Simulation summary

Al3GaTe4 (I422, no. 97) / GGA-PBEsol / unit-cell volume 422.8 Å³ / number of formula units Z 2
NaZnSb (sodium zinc antimonide) (P4/nmm, no. 129) / r²SCAN / unit-cell volume (Z = 2) 145.1 Å³
Rb2AlInAs2O (P1, no. 1) / GGA-PBEsol / conventional cell volume 178.0 Å³ / number of atoms in the cell 7
Au2HgTl2Bi (Fmm2, no. 42) / GGA-PBE / cell volume V 619.2 Å³ / number of formula units Z 4 / volume per atom 25.80 Å³
Rb4F2BrCl (P4/m) / SevenNet-0 (machine-learned potential) / cell volume (Z = 1) 245.1 Å³
SiO2 (silicon(IV) oxide) (P6322, no. 182) / MACE-MPA-0 (machine-learned potential) / cell volume V (12 atoms) 195.2 Å³
NpSi2 (neptunium disilicide) (C2/c, no. 15) / PET-OMat-S (machine-learned potential) / unit-cell volume (Z = 4) 216.9 Å³ / volume per atom 18.07 Å³
BaLa2Sc2O7 (P42/mnm, no. 136) / r²SCAN / unit cell volume 700.8 Å³ / number of formula units Z 4 / volume per atom 14.60 Å³